compound  symmetry  functional  remark  result
ErMnO3  Pnma  a test of r2SCAN+U's magnetic order (no splitting calculated)  -  average altermagnetic spin splitting (HSE06) 0.000 eV
a-Si0.73Mg0.27O0.399N0.888  -  r2SCAN+rVV10  a learned potential made the glass  harmonic specific heat at 500 K 0.989 J/g·K; harmonic specific heat at 600 K 1.05 J/g·K
Ga2Sn4BiAs  P1  r2SCAN meta-GGA  -  E_form 0.00 eV/atom
Li4Sr2CaSi2N6  Cm  r2SCAN+U ΔSCF, scaled to measurement  -  est. first 4f-to-5d transition energy of Ce(III) in absorption 1.78 eV